Calculated properties

HSE06 hybrid DFT gives VAg3 (I4/mmm, #139) (remark: not the ground state) a net magnetic moment of 3.64 μB/formula unit. r2SCAN meta-GGA gives CaRhAsO6 (P-31c, #163) a net magnetic moment of 2.00 μB/formula unit. HSE06+D3 predicts that CuSe2Br (P21/c, #14) has a net magnetic moment of 0.00 μB/formula unit. r2SCAN meta-GGA gives NaIrTe4 (P21/c, #14) a net magnetic moment of 0.00 μB/formula unit. r2SCAN+rVV10 predicts that Co2MnO5(OH) (Cm, #8) has a net magnetic moment of 0.00 μB/formula unit. HSE06 hybrid DFT predicts that LiTl2InF6 (Fm-3m, #225) has a net magnetic moment of 0.00 μB/formula unit. DFT (PBE) gives Ti4MnAs (P4/mcc, #124) a net magnetic moment of 0.00 μB/formula unit. DFT (PBE) predicts that SmRhTe (F-43m) (remark: 4f moments left out) has a net magnetic moment of 0.00 μB/formula unit.